Simulation summary

Crystal; Space group; lab value; Theory; Result
Ga6IrRe; Pmn2_1; -; DFT-HSE06; calculated Eg (direct) 1.34 eV
Br6Cs2GeMg; P6_3mc; -; DFT-HSE06; calculated Eg (direct) 4.05 eV
C2CoMnO6; P2_1/c; -; DFT-r2SCAN; calculated Eg (direct) 1.64 eV
Cs2ZnCl2F2; Cmcm; -; r²SCAN+rVV10; calculated Eg (direct) 5.23 eV
bytízite (Cu3SbSe3); -; -; DFT-HSE06; calculated Eg (direct) 1.49 eV
ITaTe4; P-1; -; DFT-HSE06; calculated Eg (direct) 0.70 eV
VBr4; Cmc21; -; r²SCAN+U+rVV10; calculated Eg (direct) 0.55 eV
Ag3Mg8Al3S14; P21; -; HSEsol; "calculated Eg (direct) 3.77 eV; calculated density 2.84 g/cc; E_hull (compound itself excluded from the hull) 38 meV/atom"
Cs2O5Ti2; C2/m; -; DFT-HSE06; calculated Eg (direct) 5.17 eV
Mg2CdAs2; Cm; -; DFT-HSE06; calculated Eg (direct) 0.62 eV
LaTiTaO6; C2; -; DFT-HSE06; calculated Eg (direct) 5.30 eV
Ag5Ba2LaS6; C2/m; -; DFT-PBE; calculated Eg (direct) 1.50 eV
Br2Lu2Si; P-3m1; -; DFT-HSE06; calculated Eg (direct) 0.88 eV
In2RbS4Tl; P4/mcc; -; DFT-HSE06; calculated Eg (direct) 2.95 eV
AgF5Sn2; I4/mmm; -; DFT-HSE06; calculated Eg (direct) 4.42 eV
cubic Ca2Sn; Fm-3m; Ca2Sn (PbCl2 type, Pnma): band gap = 0.9 eV; DFT-PBE; calculated Eg (direct) 0.72 eV
Ca2CuPS; P63/mmc; -; DFT-HSE06; calculated Eg (direct) 2.16 eV
InNa3O3; P-1; -; DFT-PBE; calculated Eg (direct) 1.56 eV
FeO8Se2Tl; P-3; -; DFT-HSE06; calculated Eg (direct) 3.39 eV
BiBr6Sc; R3; -; DFT-HSE06; calculated Eg (direct) 4.29 eV
CuF6H2Mn; P2_1/c; -; r²SCAN+U; calculated Eg (direct) 1.04 eV
Cs2FO3Ta; P1; -; DFT-HSE06; "calculated Eg (direct) 4.01 eV; calculated electronic band gap Eg with SOC included 3.81 eV"
KTlI2; P4/mmm; -; DFT-HSE06; calculated Eg (direct) 3.00 eV
MnO2Sr; P2_1/c; -; r²SCAN+U; calculated Eg (direct) 1.81 eV
Cu2LaS4Tl3; C2/m; -; r²SCAN+rVV10; calculated Eg (direct) 1.40 eV
Li4O4Ti; I222; -; r²SCANh; "calculated Eg (direct) 6.32 eV; calculated density 2.46 g/cc"
H2O3V; Ima2; -; r²SCAN+D4; calculated Eg (direct) 1.49 eV
CdCl6Tl4; Im-3m; -; HSEsol; "calculated Eg (direct) 3.75 eV; calculated density 5.22 g/cc; E_hull (compound itself excluded from the hull) 43 meV/atom"
Cs2H4Mg; I4/mmm; -; DFT-HSE06; calculated Eg (direct) 4.26 eV
Cl2F2Sn; Cmce; -; DFT-HSE06; calculated Eg (direct) 3.78 eV
Cs3Tl2Cl5; P-1; -; DFT-HSE06; calculated Eg (direct) 5.12 eV
BaMg2Sb2; Pnma; -; DFT-HSE06; calculated Eg (direct) 1.28 eV